Calculated properties

## vanadium(IV) sulfate (space group P1, No. 1)
r²SCAN+U shifted to the HSE06 gap results
theoretical absorption threshold measured from the band-gap energy: 0.05 eV
threshold energy for direct absorption of 10 per micrometer: 3.31 eV
direct optical absorption coefficient α at λ = 589 nm: 0.00 per μm
ideal PCE at 0.5 μm absorber thickness (direct transitions only): 12.7 %

## TlCaTeBr (space group R3m)
r²SCAN shifted to the HSE06 gap + SOC results
theoretical absorption threshold measured from the band-gap energy: 0.48 eV
threshold energy for direct absorption of 10 per micrometer: 3.08 eV
direct optical absorption coefficient α at λ = 589 nm: 0.00 per μm
ideal PCE at 0.5 μm absorber thickness (direct transitions only): 6.2 %

## Ba2VN3 (space group Cmcm)
r²SCAN shifted to the HSE06 gap results
theoretical absorption threshold measured from the band-gap energy: 0.36 eV
threshold energy for direct absorption of 10 per micrometer: 2.82 eV
direct optical absorption coefficient α at λ = 589 nm: 0.27 per μm
ideal PCE at 0.5 μm absorber thickness (direct transitions only): 16.7 %

## RbBa<sub>2</sub>IrO<sub>4</sub> (space group I4/mmm, No. 139)
r²SCAN shifted to the HSE06 gap results
theoretical absorption threshold measured from the band-gap energy: 0.37 eV
threshold energy for direct absorption of 10 per micrometer: 2.87 eV
direct optical absorption coefficient α at λ = 589 nm: 0.0082 per μm
ideal PCE at 0.5 μm absorber thickness (direct transitions only): 10.1 %

## Li₅US₅ (space group C2/m)
r²SCAN shifted to the HSE06 gap results
theoretical absorption threshold measured from the band-gap energy: 0.49 eV
threshold energy for direct absorption of 10 per micrometer: 3.16 eV
direct optical absorption coefficient α at λ = 589 nm: 0.00 per μm
ideal PCE at 0.5 μm absorber thickness (direct transitions only): 3.5 %

## SrCaZnP<sub>2</sub> (space group Cmc2<sub>1</sub>, No. 36)
r²SCAN shifted to the HSE06 gap results
theoretical absorption threshold measured from the band-gap energy: 0.33 eV
threshold energy for direct absorption of 10 per micrometer: 2.76 eV
direct optical absorption coefficient α at λ = 589 nm: 2.4 per μm
ideal PCE at 0.5 μm absorber thickness (direct transitions only): 19.2 %

## Ba<sub>2</sub>P<sub>7</sub>I (space group P2<sub>1</sub>/m, No. 11)
r²SCAN+rVV10 shifted to the HSE06 gap results
theoretical absorption threshold measured from the band-gap energy: 0.37 eV
threshold energy for direct absorption of 10 per micrometer: 2.86 eV
direct optical absorption coefficient α at λ = 589 nm: 0.00 per μm
ideal PCE at 0.5 μm absorber thickness (direct transitions only): 8.0 %

## Li₂PtCl₄ (space group P4/mmm)
r²SCAN shifted to the HSE06 gap results
theoretical absorption threshold measured from the band-gap energy: 2.61 eV
threshold energy for direct absorption of 10 per micrometer: 5.16 eV
direct optical absorption coefficient α at λ = 589 nm: 0.00 per μm
ideal PCE at 0.5 μm absorber thickness (direct transitions only): 0.1 %

## Te2Se (space group R3m)
r²SCAN+rVV10 shifted to the HSE06 gap results
theoretical absorption threshold measured from the band-gap energy: 0.28 eV
threshold energy for direct absorption of 10 per micrometer: 1.18 eV
direct optical absorption coefficient α at λ = 589 nm: 64 per μm
ideal PCE at 0.5 μm absorber thickness (direct transitions only): 20.6 %

## C<sub>12</sub>H<sub>9</sub>F<sub>3</sub>N<sub>2</sub>Si (space group P-1, No. 2)
r²SCAN+rVV10 shifted to the HSE06 gap results
theoretical absorption threshold measured from the band-gap energy: 0.12 eV
threshold energy for direct absorption of 10 per micrometer: 2.54 eV
direct optical absorption coefficient α at λ = 589 nm: 0.00 per μm
ideal PCE at 0.5 μm absorber thickness (direct transitions only): 11.5 %

## ScSbSe<sub>3</sub> (space group R3m, No. 160)
r²SCAN+rVV10 shifted to the HSE06 gap results
theoretical absorption threshold measured from the band-gap energy: 0.01 eV
threshold energy for direct absorption of 10 per micrometer: 1.79 eV
direct optical absorption coefficient α at λ = 589 nm: 15 per μm
ideal PCE at 0.5 μm absorber thickness (direct transitions only): 32.3 %

## Na<sub>2</sub>Au<sub>2</sub>ThTe<sub>4</sub> (space group C2/m, No. 12)
r²SCAN shifted to the HSE06 gap + SOC results
theoretical absorption threshold measured from the band-gap energy: 0.56 eV
threshold energy for direct absorption of 10 per micrometer: 1.90 eV
direct optical absorption coefficient α at λ = 589 nm: 13 per μm
ideal PCE at 0.5 μm absorber thickness (direct transitions only): 10.0 %

## Li<sub>4</sub>TiOsO<sub>6</sub> (space group C2, No. 5)
r²SCAN shifted to the HSE06 gap results
theoretical absorption threshold measured from the band-gap energy: 0.13 eV
threshold energy for direct absorption of 10 per micrometer: 2.81 eV
direct optical absorption coefficient α at λ = 589 nm: 0.00 per μm
ideal PCE at 0.5 μm absorber thickness (direct transitions only): 14.4 %

## CsPbVS4 (space group P21/m)
r²SCAN+rVV10 shifted to the HSE06 gap results
theoretical absorption threshold measured from the band-gap energy: 0.16 eV
threshold energy for direct absorption of 10 per micrometer: 2.78 eV
direct optical absorption coefficient α at λ = 589 nm: 0.00 per μm
ideal PCE at 0.5 μm absorber thickness (direct transitions only): 9.5 %

## AgBr<sub>2</sub>Cl (space group Cm, No. 8)
r²SCAN+rVV10 shifted to the HSE06 gap results
theoretical absorption threshold measured from the band-gap energy: 0.41 eV
threshold energy for direct absorption of 10 per micrometer: 2.47 eV
direct optical absorption coefficient α at λ = 589 nm: 0.96 per μm
ideal PCE at 0.5 μm absorber thickness (direct transitions only): 17.5 %

## KSbTe<sub>2</sub>S<sub>6</sub> (space group R3, No. 146)
r²SCAN+rVV10 shifted to the HSE06 gap results
theoretical absorption threshold measured from the band-gap energy: 0.08 eV
threshold energy for direct absorption of 10 per micrometer: 2.21 eV
direct optical absorption coefficient α at λ = 589 nm: 7.4 per μm
ideal PCE at 0.5 μm absorber thickness (direct transitions only): 27.2 %